Simulation summary

According to harmonic phonons in HSE06 (as a correction to r2SCAN's), rhombohedral LiScS2 (lithium scandium sulfide) in No. 166 (element: Li) has a ratio of the lowest phonon gap's upper edge to its lower (1 if there is no gap) by HSE06 of 1, a zero-point energy by HSE06 of 42.0 meV per atom, a vibrational entropy at 298 K by HSE06 of 102.0 J/(mol K), a harmonic heat capacity at 298 K by HSE06 of 89.6 J/(mol K), a mean frequency of Li's vibrations by HSE06 of 216 cm⁻¹ and a mean force constant of Li by HSE06 of 20.1 N/m. At the harmonic phonons in HSE06 (as a correction to r2SCAN's) level, tetragonal TiReTcTe (titanium rhenium technetium telluride) in No. 129 (element: Te) shows a ratio of the lowest phonon gap's upper edge to its lower (1 if there is no gap) by HSE06 of 1, a zero-point energy by HSE06 of 34.8 meV per atom, a vibrational entropy at 298 K by HSE06 of 120.0 J/(mol K), a harmonic heat capacity at 298 K by HSE06 of 92.8 J/(mol K), a mean frequency of Te's vibrations by HSE06 of 167 cm⁻¹ and a mean force constant of Te by HSE06 of 227 N/m. According to harmonic phonons in HSE06 (as a correction to r2SCAN's), trigonal TeO2 in No. 154 (element: O) has a ratio of the lowest phonon gap's upper edge to its lower (1 if there is no gap) by HSE06 of 1.3, a zero-point energy by HSE06 of 63.5 meV per atom, a vibrational entropy at 298 K by HSE06 of 70.2 J/(mol K), a harmonic heat capacity at 298 K by HSE06 of 57.9 J/(mol K), a mean frequency of O's phonons by HSE06 of 422 cm⁻¹ and a mean force constant of O by HSE06 of 217 N/m. Measurements on TeO2 (P41212) find a standard entropy of 17.7 cal/(mol K) (298 K) and a heat capacity of 15.268 cal/(mol K) (298 K). At the harmonic phonons in HSE06 (as a correction to r2SCAN's) level, hexagonal CrN2 (chromium nitride) in No. 187 shows a ratio of the lowest phonon gap's upper edge to its lower (1 if there is no gap) by HSE06 of 1.27, a zero-point energy by HSE06 of 118.6 meV per atom, a vibrational entropy at 298 K by HSE06 of 22.2 J/(mol K) and a harmonic heat capacity at 298 K by HSE06 of 38.1 J/(mol K). According to harmonic phonons in HSE06 (with PBEsol+U's Born charges), tetragonal CuMg3O4 (copper magnesium oxide) in No. 140 (element: O) has a ratio of the lowest phonon gap's upper edge to its lower (1 if there is no gap) by HSE06 of 1, a zero-point energy by HSE06 of 68.9 meV per atom, a vibrational entropy at 298 K by HSE06 of 124.8 J/(mol K), a harmonic heat capacity at 298 K by HSE06 of 152.0 J/(mol K), a mean frequency of O's phonons by HSE06 of 434 cm⁻¹ and a mean force constant of O by HSE06 of 189 N/m. At the harmonic phonons in HSE06 (as a correction to r2SCAN's) level, tetragonal Be2SiO4 in No. 122 shows a ratio of the lowest phonon gap's upper edge to its lower (1 if there is no gap) by HSE06 of 1.01, a zero-point energy by HSE06 of 110.6 meV per atom, a vibrational entropy at 298 K by HSE06 of 59.5 J/(mol K) and a harmonic heat capacity at 298 K by HSE06 of 94.5 J/(mol K). In experiments on Be2SiO4 (R-3), the standard entropy is 64.19 J/(mol K) (single crystal, 298.15 K, low-temperature calorimetry) and the heat capacity is 95.563 J/(mol K) (single crystal, 298.15 K, low-temperature calorimetry). According to harmonic phonons in HSE06 (as a correction to r2SCAN's), BeSiP2 in I-42d has a ratio of the lowest phonon gap's upper edge to its lower (1 if there is no gap) by HSE06 of 1.14, a zero-point energy by HSE06 of 72.3 meV per atom, a vibrational entropy at 298 K by HSE06 of 63.6 J/(mol K) and a harmonic heat capacity at 298 K by HSE06 of 73.6 J/(mol K). At the harmonic phonons in HSE06 (with PBEsol+U's Born charges) level, Y3VO6 in Cmc21 (element: O) shows a ratio of the lowest phonon gap's upper edge to its lower (1 if there is no gap) by HSE06 of 1.02, a zero-point energy by HSE06 of 61.6 meV per atom, a vibrational entropy at 298 K by HSE06 of 198 J/(mol K), a harmonic heat capacity at 298 K by HSE06 of 198 J/(mol K), a mean frequency of O's phonons by HSE06 of 408 cm⁻¹ and a mean force constant of O by HSE06 of 177 N/m.